DFT results

Formula	Symmetry	Functional	Result
La<sub>3</sub>Zn	#63	r2SCAN	mass density 6.37 g/cm^3; decomposition energy ΔE<sub>d</sub> (compound minus competing phases) 25 meV/atom; cohesive energy of the solid 3.47 eV per atom; DOS at the Fermi level 1.02 per eV per atom
Cu2Fe3S10	P2/m	PBE	mass density 4.28 g/cm^3; decomposition energy ΔE<sub>d</sub> (compound minus competing phases) 64 meV/atom; cohesive energy of the solid 3.80 eV per atom; DOS at the Fermi level 0.39 per eV per atom
Ti6RhGe	F4132	PBEsol	mass density 6.26 g/cm^3; DOS at the Fermi level 1.15 per eV per atom
MgNi<sub>2</sub>Rb<sub>2</sub>Se<sub>4</sub>	#69	r2SCAN+rVV10	mass density 4.42 g/cm^3; cohesive energy of the solid 3.55 eV per atom
Fe<sub>2</sub>GdNi<sub>3</sub>	#191	r2SCAN	mass density 8.70 g/cm^3; decomposition energy ΔE<sub>d</sub> (compound minus competing phases) 34 meV/atom; cohesive energy of the solid 4.74 eV per atom; DOS at the Fermi level 0.51 per eV per atom
PbPd<sub>5</sub>Si	#123	r2SCAN	mass density 11.26 g/cm^3; decomposition energy ΔE<sub>d</sub> (compound minus competing phases) -22 meV/atom; cohesive energy of the solid 4.50 eV per atom; DOS at the Fermi level 0.15 per eV per atom
MoSbZr	#62	r2SCAN	mass density 8.45 g/cm^3; decomposition energy ΔE<sub>d</sub> (compound minus competing phases) 187 meV/atom; cohesive energy of the solid 4.98 eV per atom; DOS at the Fermi level 0.86 per eV per atom
CuLiTe	#129	r2SCAN+rVV10	mass density 5.84 g/cm^3; decomposition energy ΔE<sub>d</sub> (compound minus competing phases) 37 meV/atom; cohesive energy of the solid 3.34 eV per atom